Computed values

At the DFT (r2SCAN) level, tetragonal InSr3 [No. 123] shows an atomic volume of 45 A^3/atom.
According to DFT (r2SCAN), cubic NbV [No. 221] has a 4d orbital population per Nb atom (occupied states) of 4.4, a centroid of the occupied Nb 4d PDOS (EF = 0) of -1.95 eV, a 3d orbital population per V atom (occupied states) of 3.8 and a centroid of the occupied V 3d PDOS (EF = 0) of -1.57 eV.